First-principles data

TaV5C4, (100) surface slab, approximately 12 Å thick, indexed in the ordered unit cell, with W on the outermost V sites by HSE06 -> theoretical band gap Eg 0.0 eV